First-principles data

γ-MnP₄, missing P atom, 4a site, fractional coordinates 0.29, 0.06, 0.52, growth limit where the defect forms most readily / r2SCAN with HSE06 band edges (remark: further charges may be stable) / formation energy (charge 0, Fermi level at VBM) 2.64 eV / formation energy (charge -1, Fermi level at VBM) 3.65 eV / formation energy (charge -2, Fermi level at VBM) 4.82 eV / formation energy (charge -3, Fermi level at VBM) 6.40 eV
cubic FeIr₃ (space group No. 221), using the UIr₃ cell parameters / r2SCAN / average nearest-neighbor distance 2.846 angstrom / avg. NN distance at the Fe site (12 neighbors) 2.846 angstrom
tetragonal FrAlGe (space group No. 129) / PET-MAD-S 1.6 (machine-learned potential) (remark: doubtful: it relaxed to a cell whose proportions differ from the given one's by over 8%) / cell volume per atom 35.8 Å3/atom
orthorhombic HfZr₂C₂ (space group No. 71) / r2SCAN / interband contribution to ε_2 at 3 eV 10 / interband contribution to ε_2 at 5 eV 8.7
monoclinic Mn₂(TeO₃)Br₂ (space group No. 11) / r2SCAN+U+rVV10 / d_NN(O–Te) 1.88 angstrom / d_NN(Mn–O) 2.10 angstrom / d_NN(Mn–Br) 2.60 angstrom
film of NaBr(100) on Ca₂AsI(101̄4) / r2SCAN+rVV10 with HSE06 band edges / ΔE_v (film relative to the substrate) -3.02 eV / ΔE_c (film relative to the substrate) 0.218 eV
orthorhombic CaCoRu₂B₂ (space group No. 65) / r2SCAN / density of states at the Fermi level 0.49 per eV per atom
cubic ScAgLiAl (space group No. 216) / MACE-MPA-0 (machine-learned potential) / bulk modulus B_0 70 GPa
Ir2CoPdSi2 (space group P3m1), -2% biaxial strain in the (0001) plane / PBEsol+DMFT / calculated band-gap energy 0.00 eV
orthorhombic IrB₂ (space group No. 59), under 10 GPa pressure / optB88-vdW / N(E) within ~0.2 eV of E_F 0.266 states/eV per atom
Sc5AuIn4 (space group P4/mmm) / r2SCAN (remark: metallic, and in good metals electrons carry most of the heat) / B/G 2.37 / longitudinal acoustic velocity 4.18 km/s / shear wave velocity 2.17 km/s / average sound speed v_avg 2.43 km/s / T_D 259 K / lower limit of lattice thermal conductivity 0.61 W/(m K)
rhombohedral Ag₃Pt₃Te₈ (space group No. 166) / r2SCAN+rVV10 / L* value 73 / CIELAB a* -1 / CIELAB b* 3 / CIELAB chroma C* 3
NaAlSiO4 (space group P213) / DD-RSH-CAM / calculated band-gap energy 9.64 eV
InTe2 (space group P-3m1), (10-11) surface / rev-vdW-DF2 / workfunction 5.11 eV
rhombohedral CoPt₃Al₄ (space group No. 146), under 4.5 GPa pressure / PBEsol / lowest zone-centre optic mode frequency (negative when imaginary) 102.8 1/cm
hexagonal Fe₆CSi₂ (space group No. 189), non-spin-polarized / r2SCAN+rVV10 / N(E) within ~0.2 eV of E_F 1.369 states/eV per atom
alpha-MgH₂ (space group No. 136) / r2SCAN / maximum phonon frequency 1517 1/cm / average phonon frequency ⟨ω⟩ 757 1/cm / Debye characteristic temperature from the first moment of the phonon spectrum 1451 K / widest phononic band gap 54 1/cm / zero-point energy 140.7 meV per atom / constant-volume specific heat capacity at 298 K 1.30 J g⁻¹ K⁻¹
orthorhombic Mg₃Pt₂ (space group No. 71) / r2SCAN / σ_abs/V for a small spherical nanoparticle in water at λ = 400–700 nm 19 μm²/μm³ / σ_abs/V for a small spherical nanoparticle in water at λ = 700–1350 nm 7.7 μm²/μm³
trigonal Cs₃Bi(PO₄)₂ (space group No. 164) / r2SCAN / ab-plane hole mass 2.9 m0 / m_h* (∥ c) 3.6 m0
rhombohedral ordered Ga₀.₂Al₀.₈P₀.₂Sb₀.₈ (space group No. 160) / HISS / cell volume per atom 27.0 Å3/atom
CaYbInS4 (space group Pnma), at 300 K / r2SCAN+rVV10 / phonon thermal conductivity in the a direction inside one 100 nm grain 1.3 W/(m K) / b-axis lattice thermal conductivity of a single 100 nm grain 2.5 W/(m K) / grain-interior phonon thermal conductivity parallel to c at 100 nm grain size 2.2 W/(m K)
rhombohedral Ti₃Al₄C₆ (space group No. 166) / r2SCAN / number of 3d electrons per titanium atom in filled states 2.7 / titanium 3d band centre (filled states only, Fermi level at zero) -3.07 eV / number of 3p electrons per aluminum atom in filled states 1.5 / number of 2p electrons per carbon atom in filled states 3.7 / carbon 2p band centre (filled states only, Fermi level at zero) -2.93 eV
β-K₂CO₃, hole transport / HSE06 + spin-orbit coupling (remark: The holes are so heavy that they may hop rather than move in bands, which the calculation assumes) / 300 K Seebeck coefficient when doped to 1e+18 carriers per cubic centimeter 773 μV K⁻¹ / 300 K Seebeck coefficient when doped to 1e+19 carriers per cubic centimeter 574 μV K⁻¹ / 300 K Seebeck coefficient when doped to 1e+20 carriers per cubic centimeter 376 μV K⁻¹ / 300 K Seebeck coefficient when doped to 1e+21 carriers per cubic centimeter 181 μV K⁻¹
Ag2ZnSnTeS3 (space group Cm) / r2SCAN + spin-orbit coupling (remark: The undoped crystal's own electrons and holes change the coefficient by 10 μV/K or more up to 10¹⁹ per cm³ at 600 K and up to 10²⁰ at 900 K, and the second set's often at heavier doping and lower temperature too. Those values, of which some even have their sign reversed, hang on the gap, and on giving electrons and holes the same relaxation time. r2SCAN usually makes a gap too narrow. HSE06 gives these bands a gap of 0.89 eV) / undoped electrical conductivity normalised by relaxation time τ (third principal axis, 300 K) 0.0020 ×10¹⁸ per Ω m s / undoped electrical conductivity normalised by relaxation time τ (third principal axis, 600 K) 0.16 ×10¹⁸ per Ω m s / undoped electrical conductivity normalised by relaxation time τ (third principal axis, 900 K) 0.77 ×10¹⁸ per Ω m s